Computed values

rev-vdW-DF2 run on zinc blende GaSb [F-43m] finished: volume of the unit cell (8 atoms) = 241.2 Å³
PET-OMat-S (machine-learned potential) run on Mg2Pb2TeSe3 [R3m] finished: volume of the unit cell (hexagonal axes) = 847.7 Å³, number of formula units Z = 3, volume per atom = 35.32 Å³
DFT-PBE run on In2 O1 Te1 [Ima2] finished: volume of the unit cell = 493.8 Å³, number of atoms in the cell = 16
SOGGA run on ZnBeAsH [P3m1] finished: volume of the unit cell = 47.03 Å³, number of formula units Z = 1
DFT (LDA) run on Mo1 S2 Se2 W1 [P3m1] finished: volume of the unit cell = 109.1 Å³, number of formula units Z = 1
DFT-PBEsol run on Ca3 Ni4 Si4 [Immm] finished: volume of the unit cell (Z = 2) = 369.2 Å³
HSE12s run on Pt2 Zn1 Zr1 [P4/mmm] finished: volume of the unit cell (Z = 1) = 65.14 Å³
DFT (LDA) run on As1 K2 Mg2 Sb1 [Imma] finished: volume of the unit cell = 664.4 Å³, number of formula units Z = 4, volume per atom = 27.68 Å³
DFT-PBEsol run on Cu2Au3Sn [Cmmm] finished: volume of the unit cell (12 atoms) = 193.1 Å³
r²SCAN+rVV10 run on Cd2 Ge1 O6 Si1 [R3] finished: volume of the unit cell (hexagonal axes) = 322.0 Å³, number of atoms in the cell = 30
DFT-r2SCAN run on DyPt4P3 [P4/mmm] finished: volume of the unit cell = 132.0 Å³, number of atoms in the cell = 8, volume per atom = 16.50 Å³
DFT-PBEsol run on Bi4 Pd3 Pt1 Y4 [P-43m] finished: volume of the unit cell (Z = 1) = 291.9 Å³
DFT-PBEsol run on AgBSn [P63/mmc] finished: volume of the unit cell = 105.3 Å³, number of atoms in the cell = 6
DFT-r2SCAN run on Nd1 Ni2 Sb2 [I4/mmm] finished: volume of the unit cell (Z = 2) = 200.5 Å³
r²SCAN+rVV10 run on Al1 Ba2 Nb1 O6 [Fm-3m] finished: volume of the unit cell (40 atoms) = 502.9 Å³
DFT-r2SCAN run on Sr5CaHg4 [P4/mmm] finished: volume of the unit cell = 346.7 Å³, number of formula units Z = 1, volume per atom = 34.67 Å³